Computed values

Ga₄As₃Sb (space group P3m1) by DFT-PBEsol => unit cell volume 192.9 Å³, number of formula units Z 1
TiAl₂BaO₆ (space group P4/mmm) by SCAN => volume of the conventional unit cell 102.3 Å³, number of formula units Z 1